Within r2SCAN meta-GGA, Zr$_3$RhCu$_2$Al$_3$ [P$\bar{6}$2m] is found to have an E above hull of 0.0 meV atom⁻¹, an E$_{coh}$ of 5.20 eV per atom, a total DOS at the Fermi energy of 0.71 per eV per atom, a bare Sommerfeld coefficient of 15.03 mJ/(mol K²) and a crystallographic density D$_x$ of 6.43 g cm⁻³.
ScTi$_2$TaN$_4$ [P2/m] was studied in r2SCAN meta-GGA, where its E above hull equals 99 meV atom⁻¹, its E$_{coh}$ equals 6.87 eV per atom, its total DOS at the Fermi energy equals 0.38 per eV per atom, its bare Sommerfeld coefficient equals 7.20 mJ/(mol K²), its crystallographic density D$_x$ equals 7.72 g cm⁻³ and its energy of formation including the spin-orbit interaction equals -1.803 eV per atom.